Simulation summary

According to r²SCAN+rVV10, rhombohedral K₄LaNp₃Te₈ (space group R-3m, #166) has a magnetisation of 0.23 T. At the r²SCAN+rVV10 level, orthorhombic SrPu₂Se₄ (space group Cmcm, #63) shows a magnetisation of 0.29 T. At the DFT-r2SCAN level, orthorhombic Ti₂Ni₃Rh₃ (space group Pmmm, #47) shows a magnetisation of 0.21 T and a spin polarisation at Fermi level of -24 %. At the DFT-r2SCAN level, tetragonal YScP (space group I4/mmm, #139) shows a magnetisation of 0.21 T and a spin polarisation at Fermi level of -22 %. At the r²SCAN+rVV10 level, orthorhombic BaSr₃Pd (space group Cmc2₁, #36) shows a magnetisation of 0.015 T and a spin polarisation at Fermi level of -30 %. According to DFT-r2SCAN, FeCo2 (space group C2/m) has a magnetisation of 2.29 T and a spin polarisation at Fermi level of -61 %. According to DFT-r2SCAN, KLi6ZrO6 (space group R-3m) has a magnetisation of 0.080 T and a spin polarisation at Fermi level of -99 %. According to r²SCAN+U, monoclinic Ca₂V(PO₄)(P₂O₇) (space group P2₁/c, #14) has a magnetisation of 0.12 T. At the DFT-r2SCAN level, rhombohedral Cu₃Se₂ (space group R32, #155) shows a magnetisation of 0.079 T and a spin polarisation at Fermi level of -12 %. At the DFT-r2SCAN level, triclinic CuNiF₅ (space group P-1, #2) shows a magnetisation of 0.28 T and a spin polarisation at Fermi level of 100 %. At the DFT-r2SCAN level, orthorhombic FeCoB (space group Pnma, #62) shows a magnetisation of 1.52 T and a spin polarisation at Fermi level of -36 %. At the DFT-r2SCAN level, monoclinic Mo₆FeNi₃N₂ (space group P2₁, #4) shows a magnetisation of 0.21 T and a spin polarisation at Fermi level of -8 %.